First-principles data

## (100) LaPdGa surface in Pnma, No. 62, terminated by La over Ga
r2SCAN meta-GGA results
tensile surface stress averaged over directions: 1.1 N/m

## (001) Li₂BaSi surface in Pmmn, No. 59, terminated by Ba over Si
r2SCAN meta-GGA results
tensile surface stress averaged over directions: -0.1 N/m

## (001) LiUN₂ surface in I4₁/amd, No. 141, terminated by N over LiU
r2SCAN meta-GGA results
tensile surface stress averaged over directions: 2.2 N/m

## (100) VCoP surface in Pnma, No. 62, terminated by V over Co
r2SCAN meta-GGA results
tensile surface stress averaged over directions: 0.0 N/m

## Ti4GeSi7 in P-1, (110) surface, ending in TiGe over Si
r2SCAN meta-GGA results
tensile surface stress averaged over directions: 2.6 N/m

## (010) CdGeAsP surface in Cc, No. 9, terminated by CdAs over Ge
r2SCAN meta-GGA results
tensile surface stress averaged over directions: 0.8 N/m

## (001) Fe₆GeSi surface in P4/mmm, No. 123, terminated by a half-occupied layer of FeGe over 2 Fe
r2SCAN meta-GGA results
tensile surface stress averaged over directions: 4.2 N/m

## NiNb3S6 in P6322, (0001) surface, ending in half a plane of Ni over 3 S
r2SCAN meta-GGA results
tensile surface stress averaged over directions: -0.2 N/m

## (100) CaGa₄ surface in C2/m, No. 12, terminated by Ga over CaGa₂
r2SCAN meta-GGA results
tensile surface stress averaged over directions: 2.0 N/m

## (100) Ag₂W₂O₇ surface in P-1, No. 2, terminated by O over O and O
r2SCAN meta-GGA results
tensile surface stress averaged over directions: 0.6 N/m

## (130) YTa₂N₄ surface in Cmcm, No. 63, terminated by YN over 2 N
r2SCAN meta-GGA results
tensile surface stress averaged over directions: 2.9 N/m

## (010) VRh surface in Cmmm, No. 65, terminated by Rh over 2 V
r2SCAN meta-GGA results
tensile surface stress averaged over directions: 1.4 N/m

## (101) RuSb surface in Pnma, No. 62, terminated by Sb over Ru₂Sb
r2SCAN meta-GGA results
tensile surface stress averaged over directions: 2.4 N/m

## (001) RhCuGa₂ surface in Cmme, No. 67, terminated by a half-occupied layer of Cu over Ga
r2SCAN meta-GGA results
tensile surface stress averaged over directions: 1.7 N/m

## (101) ScPtSi surface in Pnma, No. 62, terminated by Sc₂PtSi over Pt
r2SCAN meta-GGA results
tensile surface stress averaged over directions: 0.3 N/m

## CaRhBN in P4/nmm, (001) surface, ending in CaN over B
r2SCAN meta-GGA results
tensile surface stress averaged over directions: 1.9 N/m

## (100) HfTaN surface in P4/nmm, No. 129, terminated by HfTaN over HfTaN
r2SCAN meta-GGA results
tensile surface stress averaged over directions: 2.8 N/m

## (110) Heusler Ni₂NbGa surface, terminated by Ni₂NbGa over Ni₂NbGa
r2SCAN meta-GGA results
tensile surface stress averaged over directions: 3.1 N/m

## (311) cubic VN surface, terminated by a half-occupied layer of V over N
r2SCAN meta-GGA results
tensile surface stress averaged over directions: 1.3 N/m

## (100) Ba₄Ir₃O₁₀ surface in P2₁/c, No. 14, terminated by O over Ba and IrO
r2SCAN meta-GGA results
tensile surface stress averaged over directions: 0.7 N/m

## ScPtP in Pnma, (210) surface, ending in P over Sc
r2SCAN meta-GGA results
tensile surface stress averaged over directions: 2.0 N/m

## CaAu5Zn in I-4m2, (100) surface, ending in 2 Au over CaAuZn
r2SCAN meta-GGA results
tensile surface stress averaged over directions: 1.3 N/m

## Gd3MnI3 in P21/m, (001) surface, ending in I over I and Gd
r2SCAN+rVV10 results
tensile surface stress averaged over directions: 0.1 N/m

## CaIn in I4/mmm, (001) surface, ending in half a plane of Ca over Ca
r2SCAN meta-GGA results
tensile surface stress averaged over directions: 0.3 N/m